- Zn2MoO4(Se0.7Te0.3O3) (P2_1), randomly substituted solid solution: r2SCAN mixing enthalpy -0.5 meV/atom, Ω (regular solution model) -0.026 eV per shared site, volumetric mass density 4.67 g cm⁻³, volume expansion relative to Vegard's rule 0.0 %